First-principles data

We ran PBEsol on Ba3Ge2Si2 (#71) (at 1.5 GPa) and found that its DOS near EF (about ±0.2 eV) is 0.579 states/eV per atom.
When TiCuAg (I4mm) is calculated with SCAN+rVV10, the DOS near EF (about ±0.2 eV) is 0.369 states/eV per atom, the mean Fermi velocity ⟨vF⟩ is 3.990 10⁵ m/s, the degree of spin polarisation around EF is 35.63 % and the maximum spin magnetic moment on a single atom is 0.456 Bohr magnetons.
When Nb4Ru5Pt (#12) is calculated with LDA, the DOS near EF (about ±0.2 eV) is 0.649 states/eV per atom.
We ran PBEsol on Lu2GaSi2 (#71) and found that its DOS near EF (about ±0.2 eV) is 0.416 states/eV per atom.
When GeSi8C (#160) is calculated with LDA, the DOS near EF (about ±0.2 eV) is 0.076 states/eV per atom.
We ran r2SCAN on La3Al2Sn2 (Immm) and found that its DOS near EF (about ±0.2 eV) is 0.875 states/eV per atom.
When Ta2MoWC3 (#160) is calculated with r2SCAN, the DOS near EF (about ±0.2 eV) is 0.457 states/eV per atom.
We ran mBEEF on MnCoZn2 (#139) (at 9 GPa) and found that its DOS near EF (about ±0.2 eV) is 0.268 states/eV per atom, its mean Fermi velocity ⟨vF⟩ is 7.026 10⁵ m/s, its degree of spin polarisation around EF is -13.45 % and its maximum spin magnetic moment on a single atom is 3.542 Bohr magnetons.